Calculated properties

| formula | space group | method | reflectance (450 nm) [%] | reflectance (550 nm) [%] | reflectance (633 nm) [%] | reflectance (650 nm) [%] |
|---|---|---|---|---|---|---|
| ScZrFeRh | P4mm | r²SCAN | 47 | 50 | 54 | 55 |
| Pt$_{3}$AgB | Imm2 | r²SCAN | 49 | 57 | 60 | 61 |